According to DFT (r2SCAN), MoMn2B4 (Immm) has a shear modulus μ of 205 GPa and an E-modulus of 488 GPa.
At the r2SCAN+U level, orthorhombic NiGaBO₄ (Cmcm) shows an electron mass parallel to the c-axis of 0.31 m_e, an electron mass parallel to the b-axis of 0.45 m_e and an electron effective mass along a of 0.51 m_e.
According to r2SCAN+rVV10, orthorhombic CsCuPuS₃ (Cmcm) has a mh* (∥ c) of 0.97 m_e, a hole effective mass along [100] of 5.5 m_e and an effective hole mass parallel to b of 22 m_e.
According to r2SCAN+rVV10 with HSE06 band edges, the CdBr₂/CdPSe₃ vdW heterojunction (remark: this method failed a lab check: barrier for holes) has a band offset VBM(CdPSe₃) − VBM(CdBr₂) of 1.70 eV.
According to DFT (r2SCAN), FeSi (Pm-3m) (+2% biaxial strain in the (110) plane) has a ρ of 6.715 g/cm³, a mean nearest-neighbor separation of 2.353 Å, a minimum first-shell distance around Fe of 2.353 Å, a longest Fe bond length in the first coordination shell of 2.408 Å and an out-of-plane strain normal to (110) of -1.571 %. In experiments on unstrained FeSi (P213), the density is 6.1 g/cm³ (300 K).
According to r2SCAN+U, trigonal Pb₃Mn₅V₂O₁₆ (P3̄m1) has a shear modulus μ of 46 GPa and an E-modulus of 123 GPa.
According to r2SCAN+rVV10, tetragonal BaCuAs (I4₁md) has an E_f of -0.87 eV atom⁻¹.
At the DFT (r2SCAN) level, rhombohedral SrHg₂As₂ (R3̄m) shows a cell volume per atom of 28.5 Å^3/atom.
According to DFT (r2SCAN), Hf2PdAu3 (P4mm) has a length of lattice vector a of 3.523 Å, a c-axis length of 8.662 Å, a ρ of 16.28 g/cm³, a mean nearest-neighbor separation of 2.847 Å and a shortest interatomic distance d_min of 2.822 Å.
At the HSE06+SOC level, conduction electrons in triclinic Ba₈Bi₄O₁₇ (P1) shows a S at carrier concentration 1e+18 cm⁻³ and T = 600 K of -574 μV K⁻¹, a S at carrier concentration 1e+19 cm⁻³ and T = 600 K of -376 μV K⁻¹, a S at carrier concentration 1e+20 cm⁻³ and T = 600 K of -185 μV K⁻¹ and a S at carrier concentration 1e+21 cm⁻³ and T = 600 K of -25 μV K⁻¹.
At the r2SCAN+rVV10 level, monoclinic C₄H₁₂Cl₂PdS₂ (P2₁/c) shows a shortest C–H distance of 1.09 Å, a shortest C–S distance of 1.80 Å and a shortest Pd–Cl distance of 2.31 Å.
At the r2SCAN+rVV10 with HSE06 band edges level, the cubic Ar (110)/orthorhombic MoO₃ (100) heterojunction shows a band offset VBM(Ar) − VBM(MoO₃) of -1.45 eV and a band offset CBM(Ar) − CBM(MoO₃) of 5.76 eV.
At the PET-MAD-S 1.6 (machine-learned potential) level, cubic InCu₄Sn (F4̄3m) shows a minimum optical phonon frequency ω_min at the Γ point (imaginary modes negative) of 47.19 1/cm.
At the hybrid DFT (HSE06) level, tetragonal CdAs₂ (I4₁22) shows a calculated Eg (direct) of 1.50 eV.
According to r2SCAN with HSE06 band edges, the point defect V_O in rhombohedral Ba₃Lu₄O₉ (R3) (Wyckoff position 9b at (0.0, 0.54, 0.58)) (remark: further charges may be stable) has a zero-phonon line for hole capture in charge state +1 of 3.13 eV, a Franck-Condon shift dFC for capture of a hole by a center of charge +1 of 1.02 eV, a mean phonon energy Eph for capture of a hole by the +1 charge state of 38 meV, a lower bound to the Huang-Rhys S factor for hole capture at a centre in charge state +1 of 27.0, a ΔEb (classical, nonradiative hole capture, q = +1) of 1.10 eV and a vertical emission energy for radiative hole capture by the +1 state of 2.11 eV.
According to DFT (r2SCAN), orthorhombic Ca₂CuAl (Amm2) has an interband ε2 at 3 eV of 4.2 and an interband ε2 at 5 eV of 3.3.